Tl5Ce2F12 (C2/m, no. 12); r2SCAN+U; abs(m_spin) on Ce (SOC) 0.47 Bohr magnetons; net spin magnetic moment including spin–orbit interaction 0.97 μB per formula unit